First-principles data

Within DFT (r2SCAN), Ag2HfF6 (P-62m) is found to have a root-mean-square displacement of Ag along one axis at 0 K of 0.047 Å, a root-mean-square displacement of Hf along one axis at 0 K of 0.030 Å and a root-mean-square displacement of F along one axis at 0 K of 0.062 Å.
Within DFT (r2SCAN), monoclinic Y2MoO6 (C2/c, no. 15) is found to have a root-mean-square displacement of Y along one axis at 0 K of 0.036 Å, a root-mean-square displacement of Mo along one axis at 0 K of 0.033 Å and a root-mean-square displacement of O along one axis at 0 K of 0.057 Å.
Within DFT (r2SCAN), orthorhombic CaCo2Ga3 (Cmcm, no. 63) is found to have a root-mean-square displacement of Ca along one axis at 0 K of 0.056 Å, a root-mean-square displacement of Co along one axis at 0 K of 0.041 Å and a root-mean-square displacement of Ga along one axis at 0 K of 0.043 Å.
cubic CoZr6Cl15 (Im-3m, no. 229) was studied in DFT (r2SCAN), where its root-mean-square displacement of Co along one axis at 0 K equals 0.037 Å, its root-mean-square displacement of Zr along one axis at 0 K equals 0.039 Å and its root-mean-square displacement of Cl along one axis at 0 K equals 0.059 Å.
Within DFT (r2SCAN), monoclinic ZrTeO5 (C2/c, no. 15) is found to have a root-mean-square displacement of Zr along one axis at 0 K of 0.032 Å, a root-mean-square displacement of Te along one axis at 0 K of 0.026 Å and a root-mean-square displacement of O along one axis at 0 K of 0.057 Å.
Within DFT (r2SCAN), half-Heusler MgAuSn (F-43m) is found to have a root-mean-square displacement of Mg along one axis at 0 K of 0.061 Å, a root-mean-square displacement of Au along one axis at 0 K of 0.035 Å and a root-mean-square displacement of Sn along one axis at 0 K of 0.037 Å.
rhombohedral PtS2 (R-3m, no. 166) was studied in r2SCAN+rVV10, where its root-mean-square displacement of Pt along one axis at 0 K equals 0.029 Å and its root-mean-square displacement of S along one axis at 0 K equals 0.046 Å.
rhombohedral Bi3SbTe6 (R-3m, no. 166) was studied in r2SCAN+rVV10, where its root-mean-square displacement of Bi along one axis at 0 K equals 0.039 Å, its root-mean-square displacement of Sb along one axis at 0 K equals 0.045 Å and its root-mean-square displacement of Te along one axis at 0 K equals 0.042 Å.
Rh2VSn (I4/mmm) was studied in DFT (r2SCAN), where its root-mean-square displacement of Rh along one axis at 0 K equals 0.036 Å, its root-mean-square displacement of V along one axis at 0 K equals 0.042 Å and its root-mean-square displacement of Sn along one axis at 0 K equals 0.033 Å.
orthorhombic LiSiB6 (Cmce, no. 64) was studied in DFT (r2SCAN), where its root-mean-square displacement of Li along one axis at 0 K equals 0.095 Å, its root-mean-square displacement of Si along one axis at 0 K equals 0.041 Å and its root-mean-square displacement of B along one axis at 0 K equals 0.051 Å.
Within DFT (r2SCAN), hexagonal CrNb4S8 (P63/mmc, no. 194) is found to have a root-mean-square displacement of Cr along one axis at 0 K of 0.041 Å, a root-mean-square displacement of Nb along one axis at 0 K of 0.033 Å and a root-mean-square displacement of S along one axis at 0 K of 0.045 Å.
Within r2SCAN+U, monoclinic CsMnF4·2H2O (C2/c, no. 15) is found to have a root-mean-square displacement of Cs along one axis at 0 K of 0.051 Å, a root-mean-square displacement of Mn along one axis at 0 K of 0.048 Å, a root-mean-square displacement of O along one axis at 0 K of 0.077 Å, a root-mean-square displacement of H along one axis at 0 K of 0.137 Å and a root-mean-square displacement of F along one axis at 0 K of 0.074 Å.